DFT results

* Y6Zn4GaSn (C2/m): HSE unit-cell volume 565.7 Å³, number of formula units Z 2, volume per atom 23.57 Å³
* BaAu (Pnma): GGA-PBEsol volume of the conventional unit cell 257.7 Å³, number of atoms in the cell 8
* Ag2AlSn3Ge3 (Pmma): r²SCAN conventional cell volume 1776 Å³, number of formula units Z 8, volume per atom 24.67 Å³
* full-Heusler HfNi2Sn: GGA-PBEsol conventional cell volume 238.3 Å³, number of formula units Z 4
* Rb2CdGeSe4 (I-42m): GGA-PBEsol volume of the conventional unit cell 459.2 Å³, number of formula units Z 2, volume per atom 28.70 Å³
* ordered ScSe0.5S0.5 (R3m): r²SCAN volume of the unit cell (hexagonal axes, 12 atoms) 228.5 Å³
* LaYAl2O6 (I-42m): MACE-MPA-0 (machine-learned potential) volume of the conventional unit cell (20 atoms) 215.8 Å³
* Nb3Ge2 (P4/mbm): r²SCAN volume of the unit cell 167.3 Å³, number of formula units Z 2, volume per atom 16.73 Å³
* tetragonal ZrO2: DFT-LDA unit cell volume 65.06 Å³, number of atoms in the cell 6, volume per atom 10.84 Å³
* NiIn4 (Pm-3m): SOGGA unit cell volume (Z = 1) 117.4 Å³, volume per atom 23.49 Å³
* TlPb3O4 (P4mm): r²SCAN cell volume V 160.7 Å³, number of formula units Z 1
* PdNi3GeSi3 (Pm): PET-OMAD-S (machine-learned potential) volume of the conventional unit cell 102.9 Å³, number of formula units Z 1
* Ba2Zn3Si4 (C2/m): r²SCAN volume of the conventional unit cell (36 atoms) 774.4 Å³
* Pb2Si3C3Sn2 (R3m): rev-vdW-DF2 unit-cell volume (hexagonal axes) 547.9 Å³, number of atoms in the cell 30
* InGa3P2Bi2 (Amm2): PET-OMat-S (machine-learned potential) cell volume V 452.8 Å³, number of formula units Z 2
* W2MoC3 (R32): r²SCAN unit cell volume (hexagonal axes, 18 atoms) 186.8 Å³